Simulation summary

According to r2SCAN, intermetallic CaMgAg4 (#216) has a net magnetic moment per formula unit of 0.00 μB. According to r2SCAN, intermetallic Ti5Ga4 (#193) (remark: the magnetic order is undecided) has a total magnetic moment of 2.44 μB per formula unit. According to r²SCAN+U, MgFeSi2O6 (#15) has a magnetic moment of 0.00 μB per formula unit. According to r2SCAN, K3MnSi2O7 (P-1) (remark: another spin order may be lower) has a net magnetic moment per formula unit of 4.00 μB. At the r2SCAN level, β-moly disilicide (#180) shows a net magnetic moment per formula unit of 0.00 μB. According to r²SCAN+U, quadruple perovskite YCu3Mn4O12 has a magnetic moment of 10.0 μB per formula unit. At the r²SCAN+rVV10 level, cesium sodium plutonium iodide (CsNa2PuI6) (#146) shows a total magnetic moment of 5.0 μB/formula unit. According to r²SCAN+rVV10, RbNa4Br5 (I-4) has a net magnetic moment of 0.00 μB/formula unit.